According to r2SCAN, NiBi (Cmcm) (remark: metallic, and in good metals electrons carry most of the heat) has a bulk modulus divided by modulus of rigidity of 3.07, a longitudinal sound velocity vL of 3.42 km/s, a transverse acoustic velocity of 1.63 km/s, a vm of 1.83 km/s, a TD of 205 K and an amorphous limit of the lattice thermal conductivity of 0.53 W/m-K. According to r2SCAN, LaNi4Sn12 (Im-3) (remark: metallic, and in good metals electrons carry most of the heat) has a bulk modulus divided by modulus of rigidity of 2.54, a longitudinal sound velocity vL of 3.99 km/s, a transverse acoustic velocity of 2.03 km/s, a vm of 2.27 km/s, a TD of 239 K and an amorphous limit of the lattice thermal conductivity of 0.56 W/m-K. According to r2SCAN, Ba3Sr7In4 (C2/m) (remark: metallic, and in good metals electrons carry most of the heat) has a bulk modulus divided by modulus of rigidity of 2.03, a longitudinal sound velocity vL of 2.60 km/s, a transverse acoustic velocity of 1.42 km/s, a vm of 1.58 km/s, a TD of 133 K and an amorphous limit of the lattice thermal conductivity of 0.24 W/m-K. At the r2SCAN level, Ba4AgSb3O12 (Im-3m) shows a bulk modulus divided by modulus of rigidity of 2.00, a longitudinal sound velocity vL of 5.58 km/s, a transverse acoustic velocity of 3.06 km/s, a vm of 3.41 km/s, a TD of 415 K and an amorphous limit of the lattice thermal conductivity of 1.1 W/m-K. According to r2SCAN, Ba3In2MoO9 (Immm) has a bulk modulus divided by modulus of rigidity of 1.85, a longitudinal sound velocity vL of 5.97 km/s, a transverse acoustic velocity of 3.35 km/s, a vm of 3.72 km/s, a TD of 455 K and an amorphous limit of the lattice thermal conductivity of 1.2 W/m-K. At the r2SCAN level, Hf2MoAu (P4/mmm) (remark: metallic, and in good metals electrons carry most of the heat) shows a bulk modulus divided by modulus of rigidity of 3.02, a longitudinal sound velocity vL of 4.00 km/s, a transverse acoustic velocity of 1.92 km/s, a vm of 2.16 km/s, a TD of 242 K and an amorphous limit of the lattice thermal conductivity of 0.62 W/m-K. According to r2SCAN, Y2MnN3 (Immm) has a bulk modulus divided by modulus of rigidity of 1.49, a longitudinal sound velocity vL of 7.47 km/s, a transverse acoustic velocity of 4.44 km/s, a vm of 4.92 km/s, a TD of 625 K and an amorphous limit of the lattice thermal conductivity of 1.7 W/m-K. According to r2SCAN, SrAg2ScF8 (P-1) has a bulk modulus divided by modulus of rigidity of 2.98, a longitudinal sound velocity vL of 3.82 km/s, a transverse acoustic velocity of 1.84 km/s, a vm of 2.07 km/s, a TD of 255 K and an amorphous limit of the lattice thermal conductivity of 0.71 W/m-K.